First-principles data

* YMnAl (No. 62): r2SCAN meta-GGA formation energy -0.34 eV per atom
* rhombohedral germanium telluride, Ti$_{Ge}$: r2SCAN+rVV10 with HSE06 band edges unpaired electrons (charge +2) 0.00, unpaired electrons (charge +1) 1, unpaired electrons (charge 0) 2
* ZnScAsSe (No. 160): optB88-vdW volume 26.1 Å³ per atom
* KRbMg$_3$GeP$_4$ (No. 3), uniaxial strain ∥ [001]: +1.2%: PET-MAD-S 1.6+D3(BJ) (machine-learned potential) energy relative to the unstrained cell 0.364 meV/atom, uniaxial stress, positive in tension 0.396 GPa